DFT results

[r²SCAN] Zr3AuC2 in No. 194: magnetic moment = 0.1 μB/atom
[r²SCAN] Mn2RhAu in No. 47: largest sphere-integrated spin magnetic moment = 4.01 μB
[r2SCAN+rVV10] BiScSe3 in No. 11: electron effective mass m_e* at 31° from the (001) normal = 0.36 m0, b-axis electron effective mass = 0.72 m0, electron mass 31° off the a-axis = 3.0 m0
[r2SCAN+rVV10] SrMgBiF in No. 129: average phonon frequency of the Sr atoms = 110 1/cm, average phonon frequency of the Mg atoms = 224 1/cm, average phonon frequency of the Bi atoms = 77 1/cm, average phonon frequency of the F atoms = 216 1/cm
[r²SCAN] Mg2Ag3Zn3 in No. 47: shortest Zn–Zn bond length = 2.76 Å, nearest-neighbour Ag–Zn distance = 2.78 Å, nearest-neighbour Mg–Ag distance = 2.78 Å
[r2SCAN+rVV10 with HSE06 band edges] AgBi2Se3Cl in No. 11, interstitial selenium (Se_{i}) (remark: further charges may be stable): (0/2+) thermodynamic transition level above the valence band edge = 0.32 eV, (0/2+) thermodynamic transition level below the conduction band edge = 0.79 eV
[r2SCAN+rVV10] C36H22F10 in P-1: E_hull = 292 meV per atom, cohesive energy (E_coh) = 5.23 eV per atom, density = 1.60 g/cm^3
[r2SCAN+U] γ-manganese dioxide in No. 12, (0 0 1) surface plane, O termination above O and Mn, from the bulk band edges: valence band maximum below the vacuum level = 7.9 eV
[r²SCAN] NiAs-type chromium(II) selenide in No. 194, (10-10) surface plane, Se termination above 2 Cr: average surface stress (f_xx + f_yy)/2 (positive in tension) = 2.1 N/m
[r²SCAN] LaZn4Si3 in No. 123: calculated E_g = 0.0 eV
[r²SCAN] Mg5Hg3 in P63/mcm: volume-normalized absorption cross section of a small nanosphere in water (400–700 nm) = 9.2 μm²/μm³, volume-normalized absorption cross section of a small nanosphere in water (700–1350 nm) = 2.3 μm²/μm³
[HSE] NbIn3 in No. 139: wavenumber of the lowest-lying optical phonon at the Brillouin zone centre (negative if imaginary) = 89.21 1/cm
[HSE] Ca4As2S in No. 122: valence band complexity factor N_v*K* from HSE06 = 0.8, HSE06 hole effective mass along the lightest direction = 0.48 m0, HSE06 hole effective mass along the heaviest direction = 0.83 m0, HSE06 minimum direct VB1–VB2 splitting near the VBM = 0.10 eV, assured p-type complexity factor at the HSE06 level = 0.8, assured hole DOS mass m_dh calculated with the HSE06 hybrid functional = 0.48 m0
[r2SCAN+rVV10 shifted to the HSE06 gap] ordered Rb2Te0.5Se0.5 in No. 123: calculated onset–gap separation (E_onset − E_gap) = 0.30 eV, energy at which direct absorption first reaches 10 per micrometre = 3.58 eV, absorption coefficient at 589 nm from direct transitions = 0.00 per μm, ideal solar cell efficiency η (thickness L = 0.5 μm, direct absorption) = 4.8 %
[r²SCAN] CrZrSe3 in No. 148: C11 = 113 GPa, C12 = 41.5 GPa, C13 = 53.1 GPa, C33 = 127 GPa, C44 = 45.6 GPa, C14 = -6.2 GPa
[r²SCAN] LiSr2IO6 in No. 225: electron DOS mass m_de = 0.66 m0, electron effective density of states (Nc) at 300 K = 1.3e+19 cm^-3, gap to the next-higher conduction band = 2.88 eV, hole effective mass m_p* = 2.2 m0, hole density-of-states effective mass = 6.0 m0, effective density of states at the valence band edge at 300 K = 3.7e+20 cm^-3